First-principles data

With DFT (PBEsol), we obtain for MgZnSeS (space group P1, triclinic) (+2.4% biaxial strain in the (001) plane) a lowest Γ-point phonon frequency excluding acoustic modes (imaginary reported as negative) of 59.13 cm-1, a ⟨ε_∞⟩ of 5.924 and a static refractive index n(0) averaged over directions of 2.434.